[DFT (r2SCAN)] Mn3Fe3Si2 (space group #160): heat of formation = -0.2 eV/atom
[vdW-DF3-opt2] Nb4Te7S (space group #156) (remark: doubtful: it includes the strain energy of another functional's geometry): mixing energy relative to NbTe2 and NbS2 in the P-3m1 structure = 4.098 meV per atom
[HSE06+D3] AuF4 (space group #43): calculated min. direct gap = 2.12 eV, density ρ = 6.54 g cm⁻³, ΔE vs. competing phases = 63 meV per atom
[DFT (r2SCAN)] Cu2SiSe3 (space group Cmc21), at 300 K: size of cubic forces relative to harmonic forces in per cent for classical thermal motion = 21, four-phonon scattering as a percentage of all scattering of heat-carrying phonons = 13, coherences' conductivity κ_C as a percentage of total lattice thermal conductivity = 2